Simulation summary

LAK predicts that Li4SrAs2 (space group R-3m, #166) has a volume of the unit cell (hexagonal axes, 21 atoms) of 409.8 Å³.
SevenNet-l3i5 (machine-learned potential) gives ordered Ge0.5Si2.5N4 (space group I-4, #82) a volume of the unit cell (28 atoms) of 280.9 Å³ and a volume per atom of 10.03 Å³.